{"formula": "F8RbReTl2", "sg": "P2/m, #10", "xc": "r2SCAN meta-GGA", "density-of-states mass of conduction electrons [m_e]": 15, "effective DOS N_c (T = 300 K) [cm⁻³]": 1.4e+21, "separation between the lowest conduction band and the next one of the same spin [eV]": 0.82, "hole density-of-states effective mass [m_e]": 21, "valence-band effective DOS at room temperature [cm⁻³]": 2.4e+21, "energy separation to the next valence band of the same spin [eV]": 0.13}
{"formula": "Co4HfIr", "sg": "F-43m, #216", "xc": "r2SCAN meta-GGA", "electric field gradient V_zz at Hf [×10²¹ V/m²]": 0.00, "electric field gradient V_zz at Co [×10²¹ V/m²]": -3.63, "Co quadrupolar asymmetry parameter η_Q": 0.00, "abs(C_Q) for Co [MHz]": 36.8, "position of the highest-frequency peak in the cobalt NQR spectrum [MHz]": 7.89, "electric field gradient V_zz at Ir [×10²¹ V/m²]": 0.00}
{"formula": "AlN", "case": "Ge(Al)–Zr(Al) complex", "xc": "PBE0", "trap level E_t − E_v (0/+2) [eV]": 4.27, "trap level E_t − E_v (−1/0) [eV]": 4.87}
{"formula": "AlCu6Si", "sg": "Pmm2, #25", "xc": "r2SCAN meta-GGA", "density ρ [g/cm^3]": 7.66, "decomposition energy (negative if stable) [meV/atom]": 12, "atomization energy per atom [eV atom⁻¹]": 4.08, "DOS at the Fermi level [per eV per atom]": 0.27}
{"formula": "Br5KTl4", "sg": "Immm, #71", "case": "Cl(Br) defect (site 1 of 3), 1 in 15", "xc": "r2SCAN meta-GGA", "substitution energy [eV]": -0.19}
{"formula": "CLa6Pd2", "sg": "P2_1/c, #14", "xc": "r2SCAN meta-GGA", "elastic tensor component C46 [GPa]": 0.9}
{"formula": "FeO24P6Sb2V3", "sg": "P1, #1", "xc": "r2SCAN+U", "electric field gradient V_zz at Fe [×10²¹ V/m²]": 3.89, "Fe quadrupolar asymmetry parameter η_Q": 0.15}
{"formula": "Ba2O5Y2", "sg": "C2/m, #12", "case": "Cl(i) defect", "xc": "r2SCAN meta-GGA", "E_bind (single Cl interstitial) [eV]": -1.13, "V(host + one Cl atom) − V(host) [Å^3]": 15.7, "change in total magnetic moment of the cell on adding one Cl atom [μB]": 1}
{"formula": "AgIn3LaPd2Y2", "sg": "Amm2, #38", "xc": "r2SCAN meta-GGA", "shortest Ag–In bond length [Å]": 2.80, "shortest Pd–In bond length [Å]": 2.84, "shortest Y–Pd bond length [Å]": 3.05, "shortest La–Pd bond length [Å]": 3.08}
{"formula": "(110) GeRu2Ti surface", "sg": "Fm-3m, #225", "xc": "r2SCAN meta-GGA", "work function [eV]": 4.36}
{"formula": "Ru5V3", "sg": "Cmmm, #65", "xc": "r2SCAN meta-GGA", "N_3d(E_F) of V in states/(eV·V atom)": 0.52, "N_4d(E_F) of Ru in states/(eV·Ru atom)": 0.58}
{"formula": "ZrRh2", "sg": "Pnma", "xc": "r2SCAN meta-GGA", "compression modulus [GPa]": 203}
{"formula": "Cl2Pb2SiSr", "sg": "Immm, #71", "xc": "r2SCAN+rVV10", "lowest q = 0 optical phonon frequency ν_opt (minus sign if imaginary) [1/cm]": 38.14}
{"formula": "Co4Rh", "sg": "I4/m, #87", "xc": "PBEsol+SOC", "near-Fermi-level density of states (DOS, window half-width ≈ 0.2 eV) [states/eV per atom]": 1.265, "maximum spin magnetic moment on a single atom [μB]": 1.742, "magnitude of the largest atomic orbital magnetic moment [μB]": 0.081}
{"formula": "KPS4Sn", "sg": "P2_1/c, #14", "case": "N(S) defect, site 4e at 0.13 0.08 0.93, in the growth that favours it most", "xc": "r2SCAN with HSE06 band edges", "defect formation energy ΔH_D,q (q = +1, E_F = E_V) [eV]": 1.62, "defect formation energy ΔH_D,q (q = 0, E_F = E_V) [eV]": 1.93, "defect formation energy ΔH_D,q (q = -1, E_F = E_V) [eV]": 2.77}
{"formula": "Ca3LaMg8", "sg": "R3m", "xc": "r2SCAN meta-GGA", "λ_ep": 0.27, "percentage of the electron-phonon coupling constant λ from the three lowest branches [%]": 28, "critical temperature for superconductivity [K]": 0.00, "T_c (anisotropic) [K]": 0.00, "Sommerfeld constant γ including the electron-phonon factor (1 + λ) [mJ/(K² mol of formula units)]": 22, "density of states at the Fermi level for both spins [per eV per atom]": 0.62}
{"formula": "Ag2GeS2Te", "sg": "Imm2, #44", "xc": "r2SCAN+rVV10", "remark": "without LO-TO splitting", "highest Γ-point phonon frequency [1/cm]": 399}
{"formula": "Hg3MgSeTe3", "sg": "R3m, #160", "case": "+0.8% biaxial strain in the (0001) plane", "xc": "DFT (PBEsol)", "remark": "without LO-TO splitting", "highest Γ-point phonon frequency [1/cm]": 252}
{"formula": "AuO6SrTe", "sg": "C2, #5", "xc": "r2SCAN meta-GGA", "mean atomic spin moment of gold including its induced spin density [μB]": 1}
{"formula": "FNa2NiO4P", "sg": "P2_1/c, #14", "xc": "r2SCAN+U", "opposite-spin valence band edge below the VBM [eV]": 0.24, "energy of the other spin channel's band edge above the conduction band minimum [eV]": 0.73}
{"formula": "AlCo3Y2", "sg": "R-3m, #166", "xc": "r2SCAN meta-GGA", "volume per atom [A^3/atom]": 16.8}
{"formula": "MgO4Te", "sg": "I-4, #82", "xc": "HSE06 hybrid DFT", "remark": "doubtful: two programs disagree under PBEsol", "formation energy from the elements [eV atom⁻¹]": -1.49}
{"formula": "GaAlS2Se", "sg": "Cm", "case": "+2.4% uniaxial strain along [010]", "xc": "PBEsol on HSE06 bands + spin-orbit coupling", "directionally averaged electron mobility at room temperature [cm²/(V s)]": 210.8, "electron mobility along the stress direction at room temperature [cm²/(V s)]": 240.7, "mean electron mobility transverse to the applied stress at room temperature [cm²/(V s)]": 195.9, "isotropically averaged hole mobility (T = 300 K) [cm²/(V s)]": 14.05, "μ_h along the stress axis at room temperature [cm²/(V s)]": 26.32, "300 K mobility of holes averaged over directions perpendicular to the stress [cm²/(V s)]": 7.918}
{"formula": "Gd2O4SiTe", "sg": "Pbcm, #57", "xc": "r2SCAN meta-GGA", "net magnetic moment μ [μB/atom]": 0.00}
{"formula": "BiCl8Fe2", "sg": "C2/m, #12", "xc": "r2SCAN+U+rVV10", "magnitude of m_s(Fe) with SOC [μB]": 3.65}
{"formula": "BaCeCrN4", "sg": "P2_1/m, #11", "xc": "r2SCAN meta-GGA", "average atomic basin volume of barium from Bader analysis [Å^3]": 26.0, "average atomic basin volume of cerium from Bader analysis [Å^3]": 16.7, "average atomic basin volume of chromium from Bader analysis [Å^3]": 7.4, "average atomic basin volume of nitrogen from Bader analysis [Å^3]": 16.4}
{"formula": "GdPS4", "sg": "I4_1/acd, #142", "case": "at 600 K", "xc": "r2SCAN meta-GGA", "lattice thermal conductivity κ_L in the a direction [W/m-K]": 0.95, "κ_L along b [W/m-K]": 0.95, "lattice thermal conductivity along the c axis [W/m-K]": 1.1}
{"formula": "CCrFe2Sn", "sg": "P4/mmm, #123", "xc": "r2SCAN+rVV10", "remark": "doubtful: it includes the strain energy of another functional's geometry", "formation energy from the elements [eV atom⁻¹]": 0.12}
{"formula": "amorphous B69Mg31 oxide", "xc": "r2SCAN meta-GGA", "remark": "a learned potential made the glass", "static relative permittivity": 5.566}
{"formula": "Ge2Lu2O7", "sg": "P-1, #2", "case": "N(O) defect, site 2i at 0.04 0.9 0.64", "xc": "r2SCAN with HSE06 band edges", "trap level E_t − E_v (+2/+3) [eV]": 0.59, "trap depth E_c − E_t (+2/+3) [eV]": 4.72, "trap level E_t − E_v (−1/0) [eV]": 2.14, "trap depth E_c − E_t (−1/0) [eV]": 3.16}
{"formula": "BaO6PV", "sg": "P2_1/c, #14", "xc": "r2SCAN meta-GGA", "average phonon frequency of the Ba atoms [1/cm]": 94, "average phonon frequency of the V atoms [1/cm]": 367, "average phonon frequency of the P atoms [1/cm]": 624, "average phonon frequency of the O atoms [1/cm]": 484}
{"formula": "TiW3", "sg": "Fm-3m, #225", "xc": "r2SCAN meta-GGA", "bare plasma frequency ω_pl [eV]": 7.45, "root mean square (RMS) electron velocity on the Fermi surface [×10⁵ m/s]": 6.57, "resistivity–mean free path product (ρλ) [×10⁻¹⁶ Ω m²]": 6.38}